Computed values

Q: What does DFT (r2SCAN) give for SrScO(BO3) (Pnma, orthorhombic) (T = 300 K)?
A: The third-order anharmonic force in classically sampled thermal configurations as a percent of the harmonic force is 14, the four-phonon percentage of the total scattering rate of heat-carrying phonons is 8 and the percent of lattice heat conduction due to interband phonon tunneling is 7.